Calculated properties

cubic In2O3, electrons in the conduction band
functional: HSE06 + spin-orbit coupling
Seebeck coefficient (1e+18 cm⁻³ doping, 300 K): -301 μV K⁻¹
Seebeck coefficient (1e+19 cm⁻³ doping, 300 K): -126 μV K⁻¹
Seebeck coefficient (1e+20 cm⁻³ doping, 300 K): -33 μV K⁻¹

AgAlTeS (Cc), holes
functional: HSE06 + spin-orbit coupling
Seebeck coefficient (1e+18 cm⁻³ doping, 300 K): 498 μV K⁻¹
Seebeck coefficient (1e+19 cm⁻³ doping, 300 K): 311 μV K⁻¹
Seebeck coefficient (1e+20 cm⁻³ doping, 300 K): 183 μV K⁻¹
Seebeck coefficient (1e+21 cm⁻³ doping, 300 K): 96 μV K⁻¹

PrBi2O4Br (P4/mmm), electrons
functional: HSE06
Seebeck coefficient (1e+18 cm⁻³ doping, 300 K): -337 μV K⁻¹
Seebeck coefficient (1e+19 cm⁻³ doping, 300 K): -155 μV K⁻¹
Seebeck coefficient (1e+20 cm⁻³ doping, 300 K): -44 μV K⁻¹

CuCd2GaS4 (Cm), holes
functional: HSE06 + spin-orbit coupling
Seebeck coefficient (1e+18 cm⁻³ doping, 300 K): 562 μV K⁻¹
Seebeck coefficient (1e+19 cm⁻³ doping, 300 K): 366 μV K⁻¹
Seebeck coefficient (1e+20 cm⁻³ doping, 300 K): 183 μV K⁻¹
Seebeck coefficient (1e+21 cm⁻³ doping, 300 K): 59 μV K⁻¹